First-principles data

When pyrochlore gadolinium hafnate is calculated with r2SCAN meta-GGA, the unit-cell volume (Z = 8) is 1169 Å³. We ran DFT (PBEsol) on trigonal TiMo3CN3 (P3m1) and found that its cell volume (8 atoms) is 78.65 Å³.